Computed values

## C7H10CoN2O11 (P-1)
r²SCAN+U+rVV10 results
hole effective mass at 20° from the normal to the ab plane: 18 mₑ

## Ti₂La₂SiO₉ (C2/m, no. 12), point defect P_{Si}, in the growth that favours it most
r²SCAN with HSE06 band edges results
remark: further charges may be stable
formation energy ΔEf with the Fermi level at the center of the bandgap: -1.32 eV

## Ca2NF (Fd-3m), N vacancy
DD-RSH-CAM results
trap level Et − Ev (3+/2+): 0.58 eV
trap depth Ec − Et (3+/2+): 3.28 eV

## Cu2BeSiTe4 (I-42m), Be on Cu's site
r²SCAN+rVV10 with HSE06 band edges results
trap level Et − Ev (+/0): 0.79 eV
trap depth Ec − Et (+/0): 0.03 eV

## GdSF (P4/nmm, no. 129), at 300 K
DFT-r2SCAN results
lattice thermal conductivity κL of an individual 100 nm crystallite along the a axis: 4.0 W m⁻¹ K⁻¹
lattice thermal conductivity κL of an individual 100 nm crystallite along the b axis: 4.0 W m⁻¹ K⁻¹
phonon thermal conductivity in the c direction inside one 100 nm grain: 3.0 W m⁻¹ K⁻¹

## USc₃K₄Te₈ (R3̄m, no. 166)
r²SCAN+rVV10 results
electric field gradient (EFG) Vzz at scandium nuclei: -0.46 ×10²¹ V/m²
electric field gradient asymmetry η at the scandium nucleus: 0.04
abs(CQ) for Sc: 2.46 MHz
highest nuclear quadrupole resonance frequency of scandium: 0.527 MHz

## Sn₃Pd₄ScBa₂ (P4̄m2, no. 115)
DFT-r2SCAN results
reflectance dip wavelength: 420 nm
R_min at the reflectivity dip: 34 %

## SrAg2P4O12 (P4/nbm), Sr 3d5/2 core level
DFT-HSE06 results
EB referred to the valence-band maximum (VBM): 130.49 eV

## HgSbP (P3m1, no. 156)
DFT-PBEsol results
stiffness matrix element C13: 35.75 GPa
stiffness matrix element C33: 55.97 GPa
stiffness matrix element C44: 18.36 GPa
VRH Poisson's ratio: 0.328
longitudinal wave speed cL in a polycrystal: 2.904 km/s
aggregate shear-wave velocity VS: 1.471 km/s

## Sc₂P₃N₇ (P4̄2₁m, no. 113), positive charge carriers (holes)
r²SCAN with spin–orbit coupling results
thermopower at 300 K for a doping level of 1e+18 cm⁻³: 646 μV/K
thermopower at 300 K for a doping level of 1e+19 cm⁻³: 448 μV/K
thermopower at 300 K for a doping level of 1e+20 cm⁻³: 253 μV/K
thermopower at 300 K for a doping level of 1e+21 cm⁻³: 93 μV/K

## Ac₂CeRb₃Se₆ (C2/m, no. 12)
r²SCAN+rVV10 results
effective mass of electrons along the crystallographic a axis: 18 mₑ
electron mass parallel to the b-axis: 18 mₑ

## 1L α-In₂Se₃ (tetrahedral In down) in contact with Ir(100)
r²SCAN+rVV10 with HSE06 band edges results
remark: the sheet didn't stay whole; this method failed a lab check: a barrier's change between two contacts, against spectra
n-type barrier height: 0.11 eV
p-type barrier height: 1.427 eV